Q: What does r2SCAN meta-GGA give for the 151Eu Mössbauer spectrum of EuSi(PO4)2 (space group C2/m)?
A: The isomer shift at Eu nuclei (EuF₃ standard) is -15.9 mm/s, the quadrupole coupling eQV_zz at the Eu site is -18.28 mm/s, the Vzz(Eu) is -14.5 ×10²¹ V/m² and the EFG asymmetry parameter η at the Eu site is 0.16.

Q: What does r2SCAN meta-GGA give for the Mössbauer hyperfine parameters of 151Eu in KEu₂F₈ (space group C2/m, no. 12)?
A: The isomer shift at Eu nuclei (EuF₃ standard) is 6.8 mm/s.